DFT results

MoWNi (P3m1) by GGA-PBEsol => unit-cell volume (3 atoms) 42.28 Å³
Pd2SrZr (P4/mmm) by HSE06 => unit-cell volume 88.77 Å³, number of atoms in the cell 4, volume per atom 22.19 Å³
BiTiZn (I4/mmm) by GGA-PBEsol => unit-cell volume 237.5 Å³, number of atoms in the cell 12, volume per atom 19.79 Å³
aluminum diboride (P6/mmm) by LDA => unit-cell volume 24.81 Å³, number of formula units Z 1